Simulation summary

hexagonal TaNi2 (P6/mmm, No. 191) / DFT-LDA / formation energy -0.20 eV per atom
HfVCr4 (F-43m) / r2SCAN meta-GGA / formation energy 0.17 eV per atom
La3CuSiS7 (P63) / r2SCAN+D3(BJ)-ATM (remark: doubtful: it includes the strain energy of another functional's geometry) / formation energy -1.99 eV per atom
CdFe2O4 (Imma) / DFT (PBEsol) / formation energy -1.15 eV per atom; vs experimental value: CdFe2O4 (Fd-3m): formation enthalpy = -1065 kJ/mol (298 K)
In2ScAlAs4 (R3m) / rev-vdW-DF2 (remark: doubtful: it includes the strain energy of another functional's geometry) / formation energy -0.40 eV per atom
monoclinic Ti2TaMoCu2 (P21/m, No. 11), 2/2 superlattice / r2SCAN meta-GGA / formation energy -0.13 eV per atom
hexagonal PtHg5 (P-62m, No. 189) / r2SCAN meta-GGA (remark: doubtful: it relaxed to a cell whose proportions differ from the given one's by over 8%) / formation energy 0.16 eV per atom
triclinic Hf3SnO8 (P-1, No. 2) / r2SCAN meta-GGA / formation energy -3.28 eV per atom